Computed values

compound & symmetry & system & functional & Sommerfeld coefficient [mJ/(mol K²)] \\
\hline
Y2Re3NiSi4 & P-4m2 & - & PBEsol+DMFT & 14.65 \\
Fe2AlB2 & P4/mbm & (101) surface, 8.8 Å film & PBEsol+DMFT & 20.715 \\